DFT results

r²SCAN run on Al3LaMg4 (P4/mmm) finished: cell volume = 192.9 Å³, number of formula units Z = 1, volume per atom = 24.12 Å³
PBEsol run on BaCo2Ge2 (I4/mmm) finished: cell volume = 188.0 Å³, number of atoms in the cell = 10
PET-MAD-S 1.6 (machine-learned potential) run on PdYZn (P-62m) finished: cell volume = 175.3 Å³, number of formula units Z = 3
MACE-MPA-0+D3(BJ) (machine-learned potential) run on C5H4N2S2 (P21/m) finished: cell volume = 331.3 Å³, number of formula units Z = 2
r2SCAN+rVV10 run on YScTe3 (P63/mmc) finished: cell volume = 348.2 Å³, number of formula units Z = 2
r²SCAN run on AlGa (C2/m) finished: cell volume = 66.24 Å³, number of formula units Z = 2, volume per atom = 16.56 Å³
r²SCAN run on Eu3SnZnTe5 (R3m) finished: cell volume (hexagonal axes) = 972.2 Å³, number of formula units Z = 3, volume per atom = 32.41 Å³
r2SCAN+rVV10 run on Mg3O2S (Pmc21) finished: cell volume (Z = 12) = 989.3 Å³, volume per atom = 13.74 Å³
PBEsol run on InO3Sc (R3c) finished: cell volume (hexagonal axes) = 365.9 Å³, number of atoms in the cell = 30
PBE run on SiTi3 (Pm-3n) finished: cell volume (8 atoms) = 124.9 Å³
r²SCAN run on NZP-type O12P3RbZr2 finished: cell volume (hexagonal axes, 108 atoms) = 1610 Å³
PET-OMat-S (machine-learned potential) run on AlCu (Pmmn) finished: cell volume (Z = 2) = 54.33 Å³